Simulation summary

InTa5S8 (C2/m)
functional: hybrid DFT (HSE06)
computed band gap: 0.00 eV

SmTbO$_2$Te (No. 107)
functional: hybrid DFT (HSE06)
remark: 4f levels left out
computed band gap: 1.93 eV